Simulation summary

| Formula | Symmetry | Case | Theory | Result |
|---|---|---|---|---|
| Pt4Ni3Ga | I4/mmm | (100) surface, 9.6 Å film | GGA-PBEsol | density of states within about 0.2 eV of the Fermi energy 1.319 states/eV per atom; degree of spin polarisation around E_F -47.07 %; maximum site-projected spin moment 0.764 μ_B |
| RbNa2ScBr6 | R3, rhombohedral | - | r2SCAN+rVV10 | Rb 4p orbital occupancy per atom 6.0; occupied Rb 4p band centre relative to the VBM -8.97 eV; Sc 3d orbital occupancy per atom 1.5; Br 4p orbital occupancy per atom 5.6; occupied Br 4p band centre relative to the VBM -1.07 eV |